First-principles data

Calculations on LaAuO2 (P2/c, No. 13) with TASK yield an excess of the minimum direct energy gap over Eg (DFT, TASK functional) of 0.00 eV.